First-principles data

At the r²SCAN level, Cs2Li2PuO6 (R-3m, rhombohedral) shows a field gradient Vzz (Cs) of 3.00 ×10²¹ V/m², a field gradient's asymmetry (Cs) of 0.00, a quadrupole coupling size (Cs) of 0.249 MHz, a highest NQR line (Cs) of 0.053 MHz, a field gradient Vzz (Li) of 0.42 ×10²¹ V/m² and a field gradient's asymmetry (Li) of 0.00.